{"formula": "YPtIn4", "sg": "Cmcm", "xc": "r2SCAN", "Y-4d N(EF) per eV per Y atom": 0.40, "Pt-5d N(EF) per eV per Pt atom": 0.11, "In-5s N(EF) per eV per In atom": 0.037, "In-5p N(EF) per eV per In atom": 0.16}
{"formula": "Sr3InAlSi2", "sg": "Imm2", "xc": "r2SCAN", "modulus of the aluminum nuclear quadrupole coupling e²Qq/h [MHz]": 2.70, "highest-frequency Al NQR line [MHz]": 0.811}
{"formula": "LuGaTeO6", "sg": "P312", "xc": "r2SCAN", "energy above the convex hull [meV per atom]": 0.0, "cohesive energy of the solid [eV/atom]": 5.16, "crystallographic density Dx [g cm⁻³]": 7.27, "spin-orbit-corrected formation energy per atom [eV/atom]": -2.210}
{"formula": "amorphous SiBaPbTeOx (Si:Ba:Pb:Te = 38:28:22:12)", "xc": "r2SCAN", "remark": "a learned potential made the glass", "εs": 11.929}
{"formula": "Ba3Ir2H12", "sg": "P-3m1", "case": "holes", "xc": "r²SCAN+SOC", "remark": "The holes are so heavy that they may hop rather than move in bands, which the calculation assumes", "Seebeck coefficient α for a doping density of 1e+18/cm³ at 900 K [μV K⁻¹]": 836, "Seebeck coefficient α for a doping density of 1e+19/cm³ at 900 K [μV K⁻¹]": 638, "Seebeck coefficient α for a doping density of 1e+20/cm³ at 900 K [μV K⁻¹]": 439, "Seebeck coefficient α for a doping density of 1e+21/cm³ at 900 K [μV K⁻¹]": 237}
{"formula": "(101) CaAg4 surface", "sg": "I4/m", "case": "a half layer of Ca termination above Ag", "xc": "r2SCAN", "work function φ [eV]": 2.80}
{"formula": "La3SbP2", "sg": "Immm", "xc": "r²SCAN+rVV10", "CIE 1976 lightness": 64, "a*": 2, "b*": -1, "C* (CIELAB color)": 3}
{"formula": "Sc4Ge2O", "sg": "I4/mmm", "xc": "r2SCAN", "real permittivity ε′ at 633 nm": 7.9, "imaginary permittivity ε″ at 633 nm": 14}